{"compound": "ruthenium phosphide RuP3", "space_group": "C2/c", "method": "HSE06", "cell volume V [Å³]": 480.6, "number of formula units Z": 8}
{"compound": "barium zirconium antimonide BaZrSb6", "space_group": "C2/m", "method": "PET-MAD-S 1.6 (machine-learned potential)", "cell volume V [Å³]": 510.4, "number of formula units Z": 2}
{"compound": "GeSi2N4", "space_group": "P21/m", "method": "PET-MAD-S 1.6+D3(BJ) (machine-learned potential)", "cell volume V (Z = 2) [Å³]": 152.8, "volume per atom [Å³]": 10.91}
{"compound": "TiAl2Ge", "space_group": "I4/mmm", "method": "r²SCAN", "volume of the unit cell [Å³]": 123.9, "number of formula units Z": 2}
{"compound": "NaLaScTaO6", "space_group": "Pc", "method": "r²SCAN", "unit cell volume (20 atoms) [Å³]": 253.2}
{"compound": "Ag3In2 intermetallic", "space_group": "R-3m", "method": "r²SCAN", "unit cell volume (hexagonal axes) [Å³]": 296.2, "number of formula units Z": 3, "volume per atom [Å³]": 19.75}
{"compound": "MgYFe4 intermetallic", "space_group": "F-43m", "method": "PBEsol", "cell volume [Å³]": 338.6, "number of formula units Z": 4}
{"compound": "C10H22MgN4O16P4", "space_group": "P-1", "method": "r2SCAN+rVV10", "conventional cell volume [Å³]": 511.9, "number of formula units Z": 1}
{"compound": "Ca2TaMoO6", "space_group": "P21/c", "method": "r2SCAN+U", "cell volume V [Å³]": 245.2, "number of atoms in the cell": 20}
{"compound": "strontium bismuth oxide SrBi2O6", "space_group": "P-31m", "method": "PBEsol", "cell volume (Z = 1) [Å³]": 143.6}
{"compound": "lead zinc oxide PbZnO2", "space_group": "Ima2", "method": "HSE06", "unit cell volume [Å³]": 250.6, "number of atoms in the cell": 16}
{"compound": "gold rhodium sulfide AuRhS2", "space_group": "R-3m", "method": "PET-OMAD-S (machine-learned potential)", "conventional cell volume (hexagonal axes) [Å³]": 221.7, "number of formula units Z": 3}
{"compound": "Nb (columbium)", "method": "LDA", "volume of the unit cell [Å³]": 34.50, "number of atoms in the cell": 2}
{"compound": "magnesium tin arsenide MgSn2As2", "space_group": "Cmc21", "method": "PET-MAD-S 1.6 (machine-learned potential)", "cell volume V (20 atoms) [Å³]": 498.7, "volume per atom [Å³]": 24.94}
{"compound": "VP4O12", "space_group": "C2/c", "method": "r2SCAN+U", "unit cell volume [Å³]": 830.3, "number of atoms in the cell": 68}
{"compound": "Li4SeO5", "space_group": "C2/c", "method": "SevenNet-l3i5 (machine-learned potential)", "unit cell volume [Å³]": 405.7, "number of atoms in the cell": 40}
{"compound": "tetragonal strontium hafnium oxide", "method": "PBE", "unit cell volume (20 atoms) [Å³]": 277.9}
{"compound": "WPO5", "space_group": "C2/c", "method": "r²SCAN", "unit cell volume (Z = 4) [Å³]": 360.8}
{"compound": "Co2NiAg", "space_group": "P3m1", "method": "PET-OMat-S (machine-learned potential)", "cell volume V [Å³]": 101.6, "number of formula units Z": 2}
{"compound": "ordered ZnSn0.5Ge0.5N2", "space_group": "Pmn21", "method": "r²SCAN", "cell volume V (16 atoms) [Å³]": 197.3, "volume per atom [Å³]": 12.33}
{"compound": "Mg2Zr2NiPdIn2", "space_group": "P-4m2", "method": "SevenNet-l3i5 (machine-learned potential)", "cell volume (8 atoms) [Å³]": 152.9}
{"compound": "terbium gadolinium platinum silicide TbGdPt2Si4", "space_group": "Immm", "method": "PBE+U", "conventional cell volume [Å³]": 586.6, "number of atoms in the cell": 32}
{"compound": "W (wolfram)", "method": "optB86b-vdW", "conventional cell volume (2 atoms) [Å³]": 31.61, "volume per atom [Å³]": 15.80}
{"compound": "SnPb3Se2Te2", "space_group": "Pm", "method": "r²SCAN", "unit cell volume (8 atoms) [Å³]": 260.5, "volume per atom [Å³]": 32.56}